compound, symmetry, system, functional, remark, result
Cl₅Rb₇Te, Cmcm, -, r²SCAN+rVV10, -, mean Bader effective charge QB of Rb 0.83 e; mean Bader effective charge QB of Te -1.49 e; mean Bader effective charge QB of Cl -0.86 e
"crystalline Zr₃TiC₄ electrode on amorphous Al₂O₃, interfacial oxygen 2 nm⁻²", -, -, r²SCAN, a learned potential made the glass, vacuum WF of the gate electrode with the dielectric removed 4.479 eV; W_sep (unrelaxed) 3.092 J m-2
Bi₇Fe₃O₂₁Ti₃, Cm, -, r²SCAN, -, Néel transition temperature 402 K; molecular-field ordering temperature 861 K; Curie–Weiss temperature -808 K; bandwidth of spin-wave excitations 99 meV; highest magnon speed 37 km/s
AgPd₃, I4/mmm, -, HISS, -, computed band gap Eg 0.00 eV
Cu₃O₄P, I-42m, -, r²SCAN + spin-orbit coupling, "The undoped crystal's own electrons and holes change the coefficient by 10 μV/K or more up to 10²¹ per cm³ at 300 K, up to 10²¹ at 600 K and up to 10²¹ at 900 K, and the second set's often at heavier doping and lower temperature too. Those values, of which some even have their sign reversed, hang on the overlap, and on giving electrons and holes the same relaxation time. r2SCAN can close a real gap. HSE06 gives these bands a gap of 1.26 eV", intrinsic electron or hole concentration at 300 K 2.3e+20 per cm³; intrinsic electron or hole concentration at 600 K 3.4e+20 per cm³; intrinsic electron or hole concentration at 900 K 4.7e+20 per cm³
wurtzite GaN, P6₃mc, antisite Ga on the N sublattice, HSE06, further charges may be stable, emission FWHM at 300 K for electron capture in charge state +2 0.60 eV
SrGeCl6, Fm-3m, -, HISS, -, lowest Γ-point phonon frequency excluding acoustic modes (imaginary reported as negative) -49.36 cm-1
ordered AlP₀.₂Sb₀.₈, R3m, -, r²SCAN, -, hole conductivity effective mass (directional harmonic mean) 0.231 m₀
"non-crystalline aluminum yttrium silicon oxide (Y/(Al+Y+Si) = 0.28, Si/(Al+Y+Si) = 0.21)", -, -, r²SCAN+rVV10, a learned potential made the glass, "constant-volume specific heat (harmonic approximation, 100 K) 0.216 kJ/(kg K); constant-volume specific heat (harmonic approximation, 150 K) 0.349 kJ/(kg K); constant-volume specific heat (harmonic approximation, 200 K) 0.460 kJ/(kg K); constant-volume specific heat (harmonic approximation, 250 K) 0.549 kJ/(kg K); constant-volume specific heat (harmonic approximation, 300 K) 0.619 kJ/(kg K); constant-volume specific heat (harmonic approximation, 400 K) 0.717 kJ/(kg K)"
Li₂Se₄SnTh, P2/m, -, r²SCAN+rVV10, -, computed band gap Eg 0.98 eV
AgGaS₅Zn₃, P1, mobile electrons, r²SCAN + spin-orbit coupling, -, "S (600 K, doping 1e+18 cm⁻³) -378 μV K⁻¹; S (600 K, doping 1e+19 cm⁻³) -191 μV K⁻¹; S (600 K, doping 1e+20 cm⁻³) -61 μV K⁻¹"
Rh₃Ta₂(100), Fdd2, 9.4 Å film, r²SCAN+SOC, doubtful: it includes the strain energy of another functional's geometry, surface energy 2.54 J m-2